* C7H15F6N2O2P [P21]: r²SCAN+rVV10 mean Bader charge (C) 0.47 e, mean Bader charge (H) 0.15 e, mean Bader charge (P) 3.99 e, mean Bader charge (O) -1.15 e, mean Bader charge (N) -1.13 e, mean Bader charge (F) -0.83 e
* hexagonal Co5Ge2 [#185]: DFT-r2SCAN mean Bader charge (Co) 0.02 e, mean Bader charge (Ge) -0.06 e